DFT results

* CaH8LiMn (No. 82): r2SCAN Mn–H nearest-neighbor distance 1.53 Å, Li–H nearest-neighbor distance 2.02 Å, Ca–H nearest-neighbor distance 2.22 Å
* Al15Au3Cu2La5 (No. 107): r2SCAN Cu–Al nearest-neighbor distance 2.42 Å, Au–Al nearest-neighbor distance 2.51 Å, La–Al nearest-neighbor distance 3.22 Å
* S6Si2Sn (No. 15): r2SCAN Si–S nearest-neighbor distance 2.12 Å, Sn–S nearest-neighbor distance 2.41 Å
* NaO5PTe (No. 2): r2SCAN P–O nearest-neighbor distance 1.50 Å, Te–O nearest-neighbor distance 1.92 Å, Na–O nearest-neighbor distance 2.30 Å
* Br3CdH4N (No. 62): r²SCAN+rVV10 N–H nearest-neighbor distance 1.02 Å, H–Br nearest-neighbor distance 2.39 Å, Cd–Br nearest-neighbor distance 2.69 Å
* AlAu2CaIn (No. 129): r2SCAN Au–Al nearest-neighbor distance 2.46 Å, Au–In nearest-neighbor distance 2.83 Å, Ca–Au nearest-neighbor distance 3.35 Å
* Mn3NiV4 (No. 47): r2SCAN V–Ni nearest-neighbor distance 2.53 Å, V–Mn nearest-neighbor distance 2.54 Å
* InKO6Te2 (No. 62): r2SCAN Te–O nearest-neighbor distance 1.86 Å, In–O nearest-neighbor distance 2.15 Å, K–O nearest-neighbor distance 2.77 Å
* BaLa7Mn8O24 (No. 221): r²SCAN+U Mn–O nearest-neighbor distance 1.95 Å, La–O nearest-neighbor distance 2.67 Å, Ba–O nearest-neighbor distance 2.85 Å
* Ga2NaO6V (No. 15): r2SCAN V–O nearest-neighbor distance 1.70 Å, Ga–O nearest-neighbor distance 1.85 Å, Na–O nearest-neighbor distance 2.39 Å
* Pt2Cu2Zn7 (Imm2): r2SCAN Pt–Zn nearest-neighbor distance 2.48 Å, Cu–Zn nearest-neighbor distance 2.50 Å
* GaSSc2 (No. 63): r2SCAN Sc–S nearest-neighbor distance 2.53 Å, nearest-neighbour spacing d(Ga–Ga) 2.55 Å
* La4IrPt (C2/m): r2SCAN La–Ir nearest-neighbor distance 2.76 Å, La–Pt nearest-neighbor distance 2.85 Å
* AgAl3Ti2 (No. 166): r2SCAN Ag–Al nearest-neighbor distance 2.55 Å, nearest-neighbour spacing d(Ti–Ti) 2.94 Å
* Rb2NaIn3Br6 (C2/m): r²SCAN+rVV10 Na–Br nearest-neighbor distance 2.96 Å, In–Br nearest-neighbor distance 3.17 Å, Rb–Br nearest-neighbor distance 3.35 Å
* AlCaCuMg (No. 12): r2SCAN Cu–Al nearest-neighbor distance 2.51 Å, Mg–Cu nearest-neighbor distance 2.68 Å, Ca–Cu nearest-neighbor distance 2.99 Å